YAg8Al4 (No. 139); DFT (r2SCAN); E_above_hull 0.0 meV atom⁻¹; cohesive energy per atom 3.40 eV/atom; density of states at the Fermi level 0.31 per eV per atom; band value of the electronic specific heat coefficient 9.6 mJ/(mol K²); D_calc 7.71 g/cm^3
Ti2CrPd (No. 123); DFT (r2SCAN); E_above_hull 31 meV atom⁻¹; cohesive energy per atom 4.55 eV/atom; density of states at the Fermi level 0.63 per eV per atom; band value of the electronic specific heat coefficient 5.92 mJ/(mol K²); D_calc 7.18 g/cm^3
SrMg8Ir4 (I4/mmm); DFT (r2SCAN); E_above_hull 36 meV atom⁻¹; cohesive energy per atom 3.70 eV/atom; density of states at the Fermi level 0.53 per eV per atom; band value of the electronic specific heat coefficient 16.4 mJ/(mol K²); D_calc 7.20 g/cm^3; heat of formation with spin-orbit effects included -0.321 eV/atom
Ba2CaIr (No. 71); r²SCAN+rVV10; E_above_hull 48 meV atom⁻¹; cohesive energy per atom 3.76 eV/atom; density of states at the Fermi level 0.52 per eV per atom; band value of the electronic specific heat coefficient 4.92 mJ/(mol K²); D_calc 4.99 g/cm^3; heat of formation with spin-orbit effects included -0.165 eV/atom
Mg2IrGe2 (No. 127); DFT (r2SCAN); E_above_hull 26 meV atom⁻¹; cohesive energy per atom 4.06 eV/atom; density of states at the Fermi level 0.15 per eV per atom; band value of the electronic specific heat coefficient 1.75 mJ/(mol K²); D_calc 7.52 g/cm^3; heat of formation with spin-orbit effects included -0.391 eV/atom
La2Ir5Cu5 (No. 47); DFT (r2SCAN); E_above_hull 19 meV atom⁻¹; cohesive energy per atom 5.62 eV/atom; density of states at the Fermi level 0.56 per eV per atom; band value of the electronic specific heat coefficient 15.8 mJ/(mol K²); D_calc 13.12 g/cm^3; heat of formation with spin-orbit effects included -0.381 eV/atom
CuInTiSe2S (Cmcm); DFT (r2SCAN); E_above_hull 100 meV atom⁻¹; cohesive energy per atom 4.01 eV/atom; density of states at the Fermi level 0.05 per eV per atom; band value of the electronic specific heat coefficient 0.78 mJ/(mol K²); D_calc 5.61 g/cm^3
CaSc3In4 (R-3m); DFT (r2SCAN); E_above_hull 76 meV atom⁻¹; cohesive energy per atom 3.46 eV/atom; density of states at the Fermi level 0.66 per eV per atom; band value of the electronic specific heat coefficient 12.40 mJ/(mol K²); D_calc 5.57 g/cm^3